{"formula": "β-UCdO₄", "case": "neutral Vac_O (3-fold site), 24-atom supercell, elemental reference states", "xc": "N12", "remark": "doubtful: it includes the strain energy of another functional's geometry", "formation energy [eV]": 3.81}